| Formula | Space group | Functional | Result |
|---|---|---|---|
| tetragonal Ta2VMo | P4/mmm, tetragonal | r2SCAN | unscreened Drude plasma frequency ħω_p 4.84 eV; smallest eigenvalue of the unscreened plasma frequency tensor 4.43 eV; energy of the lowest plasmon mode 14.78 eV; −ε_1/ε_2 at 633 nm 0.03; percentage of solar radiation absorbed by an opaque slab 37 %; luminous transmittance of a 10 nm thick film 23 % |
| YTi2 | Cmcm | r2SCAN | largest on-site spin moment (sphere-integrated) 0.78 Bohr magnetons; mean spin splitting ⟨ΔE_s⟩ of the filled bands (topmost 1 eV) 0.047 eV; mean spin-splitting energy over the first 1 eV of the unoccupied bands 0.085 eV; maximum spin polarisation of the current 13 %; energy of the lowest competing magnetic order relative to the lowest altermagnetic order 7.6 meV per magnetic atom |
| orthorhombic ZrSn2 | Fddd, orthorhombic | r2SCAN | mean on-site force constant Φ_ii of Zr 135 N/m; mean on-site force constant Φ_ii of Sn 109 N/m |
| tetragonal La2AgZn3Ge4 | P-4m2, tetragonal | r2SCAN | interband part of Im ε(ω) at a photon energy of 0.5 eV 28; interband part of Im ε(ω) at a photon energy of 0.75 eV 31; interband part of Im ε(ω) at a photon energy of 1 eV 29; interband part of Im ε(ω) at a photon energy of 1.25 eV 32; interband part of Im ε(ω) at a photon energy of 1.5 eV 28; interband part of Im ε(ω) at a photon energy of 2 eV 25 |